r²SCAN run on Ag2Au4Zn3 [C2/m, monoclinic] finished: density of states at the Fermi level = 0.22 per eV per atom
r²SCAN run on Zr3AlB4 [Pmmm, orthorhombic] finished: perceptual lightness L* = 76, a* = -1, CIELAB b* = 0.00, CIELAB chroma C* = 1
r2SCAN+rVV10 run on CuC2S2O6F6(111) [P-1, triclinic], CS termination above OF finished: outward relaxation of surface C atoms relative to the slab center = -0.66 Å, outward relaxation of surface S atoms relative to the slab center = 0.07 Å
PBEsol+DMFT run on CoNi3Cu2 [P3m1], +2.4% uniaxial strain along [11-20] finished: largest long-lived d-shell local moment in the paramagnetic state = 1.050 Bohr magnetons, maximum short-time (τ = 0) d-shell moment = 1.693 Bohr magnetons, quasiparticle mass enhancement 1/Z = 2.329
r²SCAN run on SnP2O7 [P-1, triclinic] finished: Vzz at the Sn nucleus = -1.76 ×10²¹ V/m², asymmetry parameter of the electric field gradient at Sn = 0.34
OFR2 run on RhPt [P4/nmm, tetragonal] (remark: doubtful: it includes the strain energy of another functional's geometry) finished: formation enthalpy = -0.02 eV per atom
r²SCAN run on La2O [P4/mmm, tetragonal] finished: reflectance at 450 nm = 64 %, reflectance at 550 nm = 71 %, reflectance at 633 nm = 72 %, reflectance at 650 nm = 73 %
r2SCAN+U run on KCu(HSeO3)2Cl [P2/c, monoclinic] finished: Se 4p electron count per atom (filled states) = 2.1, barycentre of the filled part of the Se 4p band referenced to the valence band edge Ev = -5.08 eV, Cl 3p electron count per atom (filled states) = 5.7, barycentre of the filled part of the Cl 3p band referenced to the valence band edge Ev = -0.79 eV, O 2p electron count per atom (filled states) = 4.9, barycentre of the filled part of the O 2p band referenced to the valence band edge Ev = -3.31 eV
GGA-PBEsol run on AlBNAs [R3m, rhombohedral] finished: lowest optical phonon frequency at Γ (imaginary shown as negative) = 151.4 cm^-1
r2SCAN+rVV10 run on CsNaPaBr6 [P-31c] finished: formation enthalpy = -1.81 eV per atom
r2SCAN+rVV10 run on NaSrTeF [P4/nmm, tetragonal] finished: net magnetization = 0.00 Bohr magnetons per atom
r2SCAN+rVV10 run on CaB5O8(OH)·H2O [P2_1/c, monoclinic] finished: CB effective mass mn* within the layers = 0.68 m₀, n-type DOS effective mass = 0.73 m₀, effective density of states at the conduction band edge at room temperature = 1.6e+19 cm^-3, gap to the next-higher conduction band = 0.02 eV, mh* = 6.7 m₀, hole effective mass parallel to the layers = 6.7 m₀
r²SCAN run on Sc3Ta2WC6 [C2/m, monoclinic] finished: elastic stiffness C46 = 18.1 GPa
r²SCAN run on 3R-AgNiO2 [R-3m], (0001) surface, ending in half a plane of Ag over O finished: mean tensile surface stress (τ11 + τ22)/2 = 1.4 N/m
GGA-PBE run on NaSmP2S6 [P2_1/c, monoclinic] finished: formation enthalpy = -0.93 eV per atom
HSE run on BPS4 [I222, orthorhombic], Be_B defect (remark: further charges may be stable) finished: acceptor ionization energy (-/0) = 0.66 eV, E_CBM - E(-/0) = 2.43 eV
HSE run on In4NP2As [Cm] finished: mean atomic volume = 23.4 Å³/atom
r2SCAN+rVV10 run on Ba3TiBi3 [Cmce, orthorhombic] finished: Bader partial charge averaged over Ba sites = 1.28 e, Bader partial charge averaged over Ti sites = 1.10 e, Bader partial charge averaged over Bi sites = -1.65 e
r2SCAN+rVV10 with HSE06 band edges run on Pnma LaInO3(110) on R-3m Al4C3(0001) finished: valence band step from Al4C3 to LaInO3 = -2.44 eV, conduction band step from Al4C3 to LaInO3 = -0.229 eV
r2SCAN+rVV10 run on Rb2SnTe5(110) [I4/mcm, tetragonal], half a plane of Rb termination above Te finished: theoretical surface band gap = 0.71 eV
r²SCAN run on TiPt [Pnma, orthorhombic] finished: Im ε_inter at ħω = 3 eV = 17, Im ε_inter at ħω = 5 eV = 15
r²SCAN run on Ti2Pt9Sn [P4/mmm, tetragonal] finished: reflectance at 450 nm = 64 %, reflectance at 550 nm = 63 %, reflectance at 633 nm = 59 %, reflectance at 650 nm = 58 %
r2SCAN+U run on CeB4O6(OH)2Cl [Cc, monoclinic] finished: mean Ce Bader volume = 17.5 Å³, mean H Bader volume = 2.1 Å³, mean B Bader volume = 1.4 Å³, mean O Bader volume = 14.3 Å³, mean Cl Bader volume = 27.3 Å³
r²SCAN run on Sr4Al6O12S [I-43m] finished: K0 = 89 GPa
r2SCAN+rVV10 run on C20H32Cl2MnN4O12 [P-1, triclinic] finished: convex hull distance ΔE_hull = 245 meV per atom, cohesive energy per atom = 4.51 eV per atom, theoretical density = 1.64 g/cm3
HSE06+BSE run on Tl2SnF2Br4 [C2/m] finished: EB of the lowest-lying direct exciton = 0.686 eV
r²SCAN run on Ag2AlBSe4(102) [I-4, tetragonal], Se termination above Ag2AlBSe, from the bulk band edges finished: E_vac − E_VBM = 5.78 eV
r²SCAN run on L12 Cu3Al [Pm-3m, cubic] finished: phonon cutoff frequency = 314 cm^-1, DOS-weighted average phonon frequency ωav = 189 cm^-1, Debye temperature from the first moment of the phonon density of states = 362 K, widest gap in the phonon density of states = 40 cm^-1, E_ZPE = 35.1 meV per atom, specific heat at constant volume at 298 K = 0.425 J/(g K)
r²SCAN run on Sr3RuN3 [Cmcm, orthorhombic] finished: Vzz at the Ru nucleus = -6.30 ×10²¹ V/m², asymmetry parameter of the electric field gradient at Ru = 0.14, magnitude of the Ru quadrupole coupling constant = 70.1 MHz, Ru NQR frequency ν_NQR (highest line) = 20.9 MHz
r2SCAN+rVV10 run on Sr2LaYSe4 [P2/m] finished: worst-axis resistivity scaling figure of merit ρ0 × λ = 27.5 ×10⁻¹⁶ Ω m²
r2SCAN + SOC run on ZnIn2SnSb4 [I-42m, tetragonal], n-type carriers (remark: The undoped crystal's own electrons and holes change the coefficient by 10 μV/K or more up to 10¹⁹ per cm³ at 600 K and up to 10¹⁹ at 900 K, and the second set's often at heavier doping and lower temperature too. Those values hang on the gap, and on giving electrons and holes the same relaxation time. r2SCAN usually makes a gap too narrow. HSE06 gives these bands a gap of 0.22 eV) finished: thermopower at room temperature for a doping level of 1e+18 cm⁻³ = -120 uV/K, thermopower at room temperature for a doping level of 1e+19 cm⁻³ = -112 uV/K, thermopower at room temperature for a doping level of 1e+20 cm⁻³ = -54 uV/K
r²SCAN run on CuF3 [R-3c, rhombohedral], -2.4% biaxial strain in the (10-10) plane finished: total energy per atom referenced to zero strain = 4.643 meV per atom, average in-plane normal stress (+ tensile, − compressive) = -2.686 GPa